## Ti3Rh4Cu (space group R-3m)
DFT (r2SCAN) results
ħω_p: 3.02 eV
rms electron group velocity at EF: 2.73 ×10⁵ m/s
product of electrical resistivity ρ and carrier mean free path λ: 17.1 ×10⁻¹⁶ Ω m²
minimum unscreened plasma frequency: 2.61 eV
Drude plasma energy (maximum over directions): 3.20 eV
best-axis ρλ: 15.2 ×10⁻¹⁶ Ω m²

## YScNi4 (space group F-43m)
DFT (r2SCAN) results
ħω_p: 3.07 eV
rms electron group velocity at EF: 3.25 ×10⁵ m/s
product of electrical resistivity ρ and carrier mean free path λ: 18.6 ×10⁻¹⁶ Ω m²

## Ta2V3B6 (space group Cmmm)
DFT (r2SCAN) results
ħω_p: 4.15 eV
rms electron group velocity at EF: 4.37 ×10⁵ m/s
product of electrical resistivity ρ and carrier mean free path λ: 13.3 ×10⁻¹⁶ Ω m²
minimum unscreened plasma frequency: 3.71 eV
Drude plasma energy (maximum over directions): 4.35 eV
best-axis ρλ: 11.3 ×10⁻¹⁶ Ω m²

## Nb3SiB (space group Cmcm)
DFT (r2SCAN) results
ħω_p: 2.92 eV
rms electron group velocity at EF: 4.02 ×10⁵ m/s
product of electrical resistivity ρ and carrier mean free path λ: 25.0 ×10⁻¹⁶ Ω m²
minimum unscreened plasma frequency: 2.77 eV
Drude plasma energy (maximum over directions): 2.99 eV
best-axis ρλ: 24.0 ×10⁻¹⁶ Ω m²